a learned potential, harmonic, at constant volume, without any electrons' part, on a structure that the potential relaxed and DFT didn't gives CoAgAs [P2$_{1}$/c] a lattice specific heat C$_{v}$ at 298 K (harmonic phonons, ML potential) of 70.2 J/(mol K). a learned potential, harmonic, at constant volume, without any electrons' part, on a structure that the potential relaxed and DFT didn't predicts that Li2Sn2Te3 [R-3m] (element: Sn) has a lattice specific heat C$_{v}$ at 298 K (harmonic phonons, ML potential) of 165.9 J/(mol K). PET-MAD, harmonic, at constant volume, on a structure that the potential relaxed and DFT didn't predicts that GaSi$_{3}$ [P-3] has a lattice specific heat C$_{v}$ at 298 K (harmonic phonons, ML potential) of 83.6 J/(mol K). PET-OMat, harmonic, at constant volume, on a structure that the potential relaxed and DFT didn't predicts that Ni$_{2}$Al$_{2}$O$_{5}$ [Pmma] has a lattice specific heat C$_{v}$ at 298 K (harmonic phonons, ML potential) of 162.9 J/(mol K). PET-OMat, harmonic, at constant volume, on a structure that the potential relaxed and DFT didn't predicts that V$_{2}$OS$_{3}$ [Pm] has a lattice specific heat C$_{v}$ at 298 K (harmonic phonons, ML potential) of 126.6 J/(mol K). PET-MAD, harmonic, at constant volume, on a structure that the potential relaxed and DFT didn't predicts that Pt$_{3}$Zn$_{5}$Sn$_{2}$ [P6$_{3}$/mmc] has a lattice specific heat C$_{v}$ at 298 K (harmonic phonons, ML potential) of 241 J/(mol K). a learned potential, harmonic, at constant volume, without any electrons' part, on a structure that the potential relaxed and DFT didn't predicts that Y$_{5}$Ga$_{2}$Pb$_{13}$ [Pm] (element: Y) has a lattice specific heat C$_{v}$ at 298 K (harmonic phonons, ML potential) of 492 J/(mol K). a learned potential, harmonic, at constant volume, without any electrons' part, on a structure that the potential relaxed and DFT didn't predicts that NbSbO$_{4}$ [Cc] has a lattice specific heat C$_{v}$ at 298 K (harmonic phonons, ML potential) of 113.4 J/(mol K). PET-MAD, harmonic, at constant volume, on a structure that the potential relaxed and DFT didn't gives Lu$_{2}$Zn$_{2}$O$_{5}$ [Pnnm] a lattice specific heat C$_{v}$ at 298 K (harmonic phonons, ML potential) of 185.4 J/(mol K). PET-MAD, harmonic, at constant volume, on a structure that the potential relaxed and DFT didn't gives Pb$_{2}$TiO$_{6}$ [Pbcn] a lattice specific heat C$_{v}$ at 298 K (harmonic phonons, ML potential) of 177.3 J/(mol K). a learned potential, harmonic, at constant volume, without any electrons' part, on a structure that the potential relaxed and DFT didn't gives Lu3Te4 [Cmmm] a lattice specific heat C$_{v}$ at 298 K (harmonic phonons, ML potential) of 170.8 J/(mol K). a learned potential, harmonic, at constant volume, on a structure that the potential relaxed and DFT didn't predicts that FeTa2O6 [P42/mnm] has a lattice specific heat C$_{v}$ at 298 K (harmonic phonons, ML potential) of 170.1 J/(mol K).